AlFe₄Si₃ (P4/mmm, No. 123) was studied in MS-PBEl, where its unit cell volume equals 83.71 Å³ and its number of atoms in the cell equals 8.
Within PBE, La₄P₂S₃ (P-6m2, No. 187) is found to have a unit cell volume (Z = 1) of 262.6 Å³.
Al₂GaP₃ (Imm2, No. 44) was studied in PBE, where its unit cell volume (12 atoms) equals 251.2 Å³.
Ta3Co7FeAl (P3m1) was studied in r2SCAN, where its unit cell volume equals 153.1 Å³ and its number of atoms in the cell equals 12.
Within PET-OMat-S (machine-learned potential), BiSn (Pm-3m, No. 221) is found to have a unit cell volume (Z = 1) of 59.28 Å³.
KLuO2 (R-3m) was studied in HSE06, where its unit cell volume (hexagonal axes) equals 184.3 Å³, its number of formula units Z equals 3 and its volume per atom equals 15.36 Å³.
CoPd₂Zr (P4/mmm, No. 123) was studied in MS2, where its unit cell volume equals 59.65 Å³ and its number of atoms in the cell equals 4.
C₂HfTa (P-6m2, No. 187) was studied in optB88-vdW, where its unit cell volume equals 55.87 Å³, its number of atoms in the cell equals 4 and its volume per atom equals 13.97 Å³.
Within r2SCAN, MnNi₇ (P4/mmm, No. 123) is found to have a unit cell volume of 86.88 Å³ and a number of formula units Z of 1.
Within PET-OMAD-S+D3(BJ) (machine-learned potential), Hg₃S₂Se₃TeZn₃ (P31m, No. 157) is found to have a unit cell volume (12 atoms) of 291.6 Å³.
AlAs₂B₃P₂ (R3m, No. 160) was studied in GFN1-xTB (tight binding), where its unit cell volume (hexagonal axes) equals 349.3 Å³ and its number of atoms in the cell equals 24.
Within r²SCAN+U, Fe₂O₁₆Rb₂Si₅Sn (P1, No. 1) is found to have a unit cell volume of 408.2 Å³, a number of formula units Z of 1 and a volume per atom of 15.70 Å³.
MgO₈Te₂Zn (P2, No. 3) was studied in rSCAN, where its unit cell volume equals 131.9 Å³, its number of formula units Z equals 1 and its volume per atom equals 10.99 Å³.
Within rVV10, ordered Sr₀.₂₅Ca₀.₇₅Cl₂ (Pm-3m, No. 221) is found to have a unit cell volume (12 atoms) of 310.2 Å³.
Within r2SCAN, TlCuMnTeSe2 (P21/m) is found to have a unit cell volume of 289.8 Å³ and a number of atoms in the cell of 12.
Within OFR2, CsBrF2 (R-3m) is found to have a unit cell volume (hexagonal axes, 12 atoms) of 270.4 Å³.